Calculated properties

Al2SnTe (space group I-42d), temperature: 300, mass of: Al, mass: 69.7 | Boltzmann equation in r²SCAN+rVV10, with Al's mass set to 69.7 | share of the lattice thermal conductivity that is tunnelling between modes at 300 K by the Boltzmann equation in r2SCAN, with one element's mass changed: 1.37 % | share of the heat-carrying phonons' scattering that is by four-phonon collisions at 300 K by the Boltzmann equation in r2SCAN, with one element's mass changed: 12.5 % | free path beyond which half of the heat is carried at 300 K by the Boltzmann equation in r2SCAN, with one element's mass changed: 216.5 nm | lattice thermal conductivity along a at 300 K by the Boltzmann equation in r2SCAN, with one element's mass changed: 12.97 W/(m K) | lattice thermal conductivity along b at 300 K by the Boltzmann equation in r2SCAN, with one element's mass changed: 12.97 W/(m K) | lattice thermal conductivity along c at 300 K by the Boltzmann equation in r2SCAN, with one element's mass changed: 11.37 W/(m K)
Ag2SiO3 (silver metasilicate) (space group P2_12_12_1), temperature: 300, mass of: Si, mass: 72.6 | Boltzmann equation in r²SCAN, with Si's mass set to 72.6 | share of the lattice thermal conductivity that is tunnelling between modes at 300 K by the Boltzmann equation in r2SCAN, with one element's mass changed: 30.37 % | share of the heat-carrying phonons' scattering that is by four-phonon collisions at 300 K by the Boltzmann equation in r2SCAN, with one element's mass changed: 12.7 % | free path beyond which half of the heat is carried at 300 K by the Boltzmann equation in r2SCAN, with one element's mass changed: 8.3 nm | lattice thermal conductivity along a at 300 K by the Boltzmann equation in r2SCAN, with one element's mass changed: 1.77 W/(m K) | lattice thermal conductivity along b at 300 K by the Boltzmann equation in r2SCAN, with one element's mass changed: 1.12 W/(m K) | lattice thermal conductivity along c at 300 K by the Boltzmann equation in r2SCAN, with one element's mass changed: 1.41 W/(m K)
TiS3 (titanium trisulfide) (space group P2_1/m), temperature: 300, mass of: Ti, mass: 91.2 | Boltzmann equation in r²SCAN+D4, with Ti's mass set to 91.2 | share of the lattice thermal conductivity that is tunnelling between modes at 300 K by the Boltzmann equation in r2SCAN, with one element's mass changed: 2.15 % | share of the heat-carrying phonons' scattering that is by four-phonon collisions at 300 K by the Boltzmann equation in r2SCAN, with one element's mass changed: 10.4 % | free path beyond which half of the heat is carried at 300 K by the Boltzmann equation in r2SCAN, with one element's mass changed: 38.9 nm | lattice thermal conductivity along a at 300 K by the Boltzmann equation in r2SCAN, with one element's mass changed: 6.85 W/(m K) | lattice thermal conductivity along b at 300 K by the Boltzmann equation in r2SCAN, with one element's mass changed: 16.11 W/(m K) | lattice thermal conductivity along c at 300 K by the Boltzmann equation in r2SCAN, with one element's mass changed: 1.35 W/(m K)
Al5Sb3Te3 (space group Pmm2), temperature: 300, mass of: Al, mass: 115.0 | Boltzmann equation in r²SCAN, with Al's mass set to 115 | share of the lattice thermal conductivity that is tunnelling between modes at 300 K by the Boltzmann equation in r2SCAN, with one element's mass changed: 1.00 % | share of the heat-carrying phonons' scattering that is by four-phonon collisions at 300 K by the Boltzmann equation in r2SCAN, with one element's mass changed: 14.0 % | free path beyond which half of the heat is carried at 300 K by the Boltzmann equation in r2SCAN, with one element's mass changed: 90.6 nm | lattice thermal conductivity along a at 300 K by the Boltzmann equation in r2SCAN, with one element's mass changed: 9.15 W/(m K) | lattice thermal conductivity along b at 300 K by the Boltzmann equation in r2SCAN, with one element's mass changed: 4.00 W/(m K) | lattice thermal conductivity along c at 300 K by the Boltzmann equation in r2SCAN, with one element's mass changed: 5.73 W/(m K)